{"compound": "ordered Hf0.75Zr0.25S2", "space_group": "No. 166", "method": "HSE06 + spin-orbit coupling", "thermoelectric power of the undoped crystal at 900 K with density-of-states scattering [uV/K]": -468}
{"compound": "CaB2C2", "space_group": "No. 140", "method": "HSE06 + spin-orbit coupling", "thermoelectric power of the undoped crystal at 600 K with density-of-states scattering [uV/K]": -360, "thermoelectric power of the undoped crystal at 900 K with density-of-states scattering [uV/K]": -295}
{"compound": "Cu2MgSiTe3S", "space_group": "No. 8", "method": "r2SCAN + spin-orbit coupling", "remark": "The undoped crystal's own electrons and holes change the coefficient by 10 μV/K or more up to 10¹⁸ per cm³ at 900 K, and the second set's often at heavier doping and lower temperature too. Those values hang on the gap, and on giving electrons and holes the same relaxation time. r2SCAN usually makes a gap too narrow. HSE06 gives these bands a gap of 1.62 eV", "thermoelectric power of the undoped crystal at 600 K with density-of-states scattering [uV/K]": -473, "thermoelectric power of the undoped crystal at 900 K with density-of-states scattering [uV/K]": -352}
{"compound": "CuPtPS2", "space_group": "No. 36", "method": "r2SCAN + spin-orbit coupling", "remark": "The undoped crystal's own electrons and holes change the coefficient by 10 μV/K or more up to 10¹⁹ per cm³ at 300 K, up to 10¹⁹ at 600 K and up to 10²⁰ at 900 K, and the second set's often at heavier doping and lower temperature too. Those values, of which some even have their sign reversed, hang on the gap, and on giving electrons and holes the same relaxation time. r2SCAN usually makes a gap too narrow. HSE06 gives these bands a gap of 0.71 eV", "thermoelectric power of the undoped crystal at 300 K with density-of-states scattering [uV/K]": 36, "thermoelectric power of the undoped crystal at 600 K with density-of-states scattering [uV/K]": 113, "thermoelectric power of the undoped crystal at 900 K with density-of-states scattering [uV/K]": 102}
{"compound": "BiCu2AlSe4", "space_group": "No. 121", "method": "HSE06 + spin-orbit coupling", "thermoelectric power of the undoped crystal at 300 K with density-of-states scattering [uV/K]": -2, "thermoelectric power of the undoped crystal at 600 K with density-of-states scattering [uV/K]": -95, "thermoelectric power of the undoped crystal at 900 K with density-of-states scattering [uV/K]": -97}
{"compound": "Ba2In2O5", "space_group": "Ima2", "method": "r2SCAN + spin-orbit coupling", "thermoelectric power of the undoped crystal at 900 K with density-of-states scattering [uV/K]": -746}
{"compound": "Ca2MgBiSb", "space_group": "No. 36", "method": "HSE06 + spin-orbit coupling", "thermoelectric power of the undoped crystal at 300 K with density-of-states scattering [uV/K]": 376, "thermoelectric power of the undoped crystal at 600 K with density-of-states scattering [uV/K]": 144, "thermoelectric power of the undoped crystal at 900 K with density-of-states scattering [uV/K]": 63}
{"compound": "Cu3POSe3", "space_group": "Cm", "method": "r2SCAN + spin-orbit coupling", "remark": "The undoped crystal's own electrons and holes change the coefficient by 10 μV/K or more up to 10¹⁸ per cm³ at 600 K and up to 10¹⁹ at 900 K, and the second set's often at heavier doping and lower temperature too. Those values, of which some even have their sign reversed, hang on the gap, and on giving electrons and holes the same relaxation time. r2SCAN usually makes a gap too narrow. HSE06 gives these bands a gap of 1.28 eV", "thermoelectric power of the undoped crystal at 300 K with density-of-states scattering [uV/K]": -742, "thermoelectric power of the undoped crystal at 600 K with density-of-states scattering [uV/K]": -389, "thermoelectric power of the undoped crystal at 900 K with density-of-states scattering [uV/K]": -252}
{"compound": "ordered BaTe0.5Se1.5", "space_group": "No. 71", "method": "HSE06 + spin-orbit coupling", "thermoelectric power of the undoped crystal at 300 K with density-of-states scattering [uV/K]": -4, "thermoelectric power of the undoped crystal at 600 K with density-of-states scattering [uV/K]": -12, "thermoelectric power of the undoped crystal at 900 K with density-of-states scattering [uV/K]": -32}
{"compound": "NaHg2O2I", "space_group": "P6222", "method": "r2SCAN + spin-orbit coupling", "thermoelectric power of the undoped crystal at 900 K with density-of-states scattering [uV/K]": -921}
{"compound": "ZrRhSb", "space_group": "No. 216", "method": "r2SCAN + spin-orbit coupling", "remark": "The undoped crystal's own electrons and holes change the coefficient by 10 μV/K or more up to 10¹⁸ per cm³ at 900 K, and the second set's often at heavier doping and lower temperature too. Those values hang on the gap, and on giving electrons and holes the same relaxation time. HSE06 gives these bands a gap of 1.49 eV", "thermoelectric power of the undoped crystal at 600 K with density-of-states scattering [uV/K]": 842, "thermoelectric power of the undoped crystal at 900 K with density-of-states scattering [uV/K]": 513}
{"compound": "Ca3LaP2N", "space_group": "Immm", "method": "r2SCAN + spin-orbit coupling", "remark": "The undoped crystal's own electrons and holes change the coefficient by 10 μV/K or more up to 10¹⁸ per cm³ at 900 K, and the second set's often at heavier doping and lower temperature too. Those values hang on the gap, and on giving electrons and holes the same relaxation time. r2SCAN usually makes a gap too narrow. HSE06 gives these bands a gap of 1.41 eV", "thermoelectric power of the undoped crystal at 600 K with density-of-states scattering [uV/K]": -635, "thermoelectric power of the undoped crystal at 900 K with density-of-states scattering [uV/K]": -403}
{"compound": "tetragonal hafnium(II) hydride", "method": "r2SCAN + spin-orbit coupling", "remark": "The undoped crystal's own electrons and holes change the coefficient by 10 μV/K or more up to 10²¹ per cm³ at 300 K, up to 10²¹ at 600 K and up to 10²¹ at 900 K, and the second set's often at heavier doping and lower temperature too. Those values, of which some even have their sign reversed, hang on the overlap, and on giving electrons and holes the same relaxation time. r2SCAN can close a real gap. HSE06 gives these bands no gap", "thermoelectric power of the undoped crystal at 300 K with density-of-states scattering [uV/K]": -9, "thermoelectric power of the undoped crystal at 600 K with density-of-states scattering [uV/K]": -22, "thermoelectric power of the undoped crystal at 900 K with density-of-states scattering [uV/K]": -30}
{"compound": "LaAgSb2", "space_group": "No. 129", "method": "r2SCAN + spin-orbit coupling", "remark": "The undoped crystal's own electrons and holes change the coefficient by 10 μV/K or more up to 10²¹ per cm³ at 300 K, up to 10²¹ at 600 K and up to 10²¹ at 900 K, and the second set's often at heavier doping and lower temperature too. Those values, of which some even have their sign reversed, hang on the overlap, and on giving electrons and holes the same relaxation time. r2SCAN can close a real gap", "thermoelectric power of the undoped crystal at 900 K with density-of-states scattering [uV/K]": -65}
{"compound": "AsTe", "space_group": "P-3m1", "method": "r2SCAN + spin-orbit coupling", "remark": "The undoped crystal's own electrons and holes change the coefficient by 10 μV/K or more up to 10¹⁹ per cm³ at 300 K, up to 10²⁰ at 600 K and up to 10²⁰ at 900 K, and the second set's often at heavier doping and lower temperature too. Those values, of which some even have their sign reversed, hang on the overlap, and on giving electrons and holes the same relaxation time. r2SCAN can close a real gap", "thermoelectric power of the undoped crystal at 300 K with density-of-states scattering [uV/K]": 32, "thermoelectric power of the undoped crystal at 600 K with density-of-states scattering [uV/K]": 11, "thermoelectric power of the undoped crystal at 900 K with density-of-states scattering [uV/K]": 2}
{"compound": "Bi2Sn3Se6", "space_group": "No. 166", "method": "HSE06 + spin-orbit coupling", "thermoelectric power of the undoped crystal at 300 K with density-of-states scattering [uV/K]": -88, "thermoelectric power of the undoped crystal at 600 K with density-of-states scattering [uV/K]": -48, "thermoelectric power of the undoped crystal at 900 K with density-of-states scattering [uV/K]": -61}